DFT results

r2SCAN+U shifted to the HSE06 gap run on Mo13O33 [P1, #1] finished: calculated absorption edge offset above E_g = 0.05 eV, energy at which direct absorption first reaches 10 per micrometre = 1.09 eV, absorption coefficient at 589 nm from direct transitions = 29 per μm, theoretical maximum power conversion efficiency of a 0.5 μm thick solar cell from direct absorption = 18.1 %
r2SCAN+rVV10 shifted to the HSE06 gap run on BaAg2HfS4 [I222] finished: calculated absorption edge offset above E_g = 0.43 eV, energy at which direct absorption first reaches 10 per micrometre = 3.22 eV, absorption coefficient at 589 nm from direct transitions = 0.00 per μm, theoretical maximum power conversion efficiency of a 0.5 μm thick solar cell from direct absorption = 13.1 %
r2SCAN+rVV10 shifted to the HSE06 gap run on CsRbAu2O2 [Amm2] finished: calculated absorption edge offset above E_g = 0.15 eV, absorption coefficient at 589 nm from direct transitions = 0.00 per μm, theoretical maximum power conversion efficiency of a 0.5 μm thick solar cell from direct absorption = 11.6 %
r2SCAN+rVV10 shifted to the HSE06 gap run on Rb4PoO [Cmcm, #63] finished: calculated absorption edge offset above E_g = 0.21 eV, energy at which direct absorption first reaches 10 per micrometre = 3.15 eV, absorption coefficient at 589 nm from direct transitions = 1.2 per μm, theoretical maximum power conversion efficiency of a 0.5 μm thick solar cell from direct absorption = 18.2 %
r2SCAN+rVV10 shifted to the HSE06 gap run on AgBS2 [C2/c, #15] finished: calculated absorption edge offset above E_g = 0.42 eV, energy at which direct absorption first reaches 10 per micrometre = 3.45 eV, absorption coefficient at 589 nm from direct transitions = 0.00 per μm, theoretical maximum power conversion efficiency of a 0.5 μm thick solar cell from direct absorption = 5.5 %
r2SCAN+rVV10 shifted to the HSE06 gap run on Pu2O2BrCl [P4mm, #99] finished: calculated absorption edge offset above E_g = 0.04 eV, energy at which direct absorption first reaches 10 per micrometre = 2.94 eV, absorption coefficient at 589 nm from direct transitions = 0.00 per μm, theoretical maximum power conversion efficiency of a 0.5 μm thick solar cell from direct absorption = 9.0 %
r2SCAN+rVV10 shifted to the HSE06 gap run on K2MgHfSe4 [P2/m, #10] finished: calculated absorption edge offset above E_g = 0.05 eV, energy at which direct absorption first reaches 10 per micrometre = 3.12 eV, absorption coefficient at 589 nm from direct transitions = 5.5 per μm, theoretical maximum power conversion efficiency of a 0.5 μm thick solar cell from direct absorption = 22.1 %
r2SCAN+rVV10 shifted to the HSE06 gap run on Rb6O2Se [P31m, #157] finished: calculated absorption edge offset above E_g = 0.30 eV, energy at which direct absorption first reaches 10 per micrometre = 3.60 eV, absorption coefficient at 589 nm from direct transitions = 0.00 per μm, theoretical maximum power conversion efficiency of a 0.5 μm thick solar cell from direct absorption = 9.1 %
r2SCAN shifted to the HSE06 gap + spin-orbit coupling run on Te2Se [P63mc] finished: calculated absorption edge offset above E_g = 0.17 eV, energy at which direct absorption first reaches 10 per micrometre = 0.94 eV, absorption coefficient at 589 nm from direct transitions = 90 per μm, theoretical maximum power conversion efficiency of a 0.5 μm thick solar cell from direct absorption = 13.1 %
r2SCAN+rVV10 shifted to the HSE06 gap run on α-TeI finished: calculated absorption edge offset above E_g = 0.43 eV, energy at which direct absorption first reaches 10 per micrometre = 2.12 eV, absorption coefficient at 589 nm from direct transitions = 9.7 per μm, theoretical maximum power conversion efficiency of a 0.5 μm thick solar cell from direct absorption = 19.8 %
r2SCAN+rVV10 shifted to the HSE06 gap run on Lu2CI2 [R-3m, #166] finished: calculated absorption edge offset above E_g = 0.68 eV, energy at which direct absorption first reaches 10 per micrometre = 1.81 eV, absorption coefficient at 589 nm from direct transitions = 20 per μm, theoretical maximum power conversion efficiency of a 0.5 μm thick solar cell from direct absorption = 14.7 %
r2SCAN shifted to the HSE06 gap + spin-orbit coupling run on Ac2GeAt2 [R-3m, #166] finished: calculated absorption edge offset above E_g = 0.00 eV, energy at which direct absorption first reaches 10 per micrometre = 0.88 eV, absorption coefficient at 589 nm from direct transitions = 18 per μm, theoretical maximum power conversion efficiency of a 0.5 μm thick solar cell from direct absorption = 24.3 %